Compound, Symmetry, Theory, Remark, Result
orthorhombic praseodymium orthogallate, Pnma, r2SCAN meta-GGA, 4f moments left out, net magnetic moment 0.00 μB/formula unit
orthorhombic copper magnesium indium sulfide CuMg2InS4, Pmn21, HSEsol, -, total magnetic moment 0.00 μB/formula unit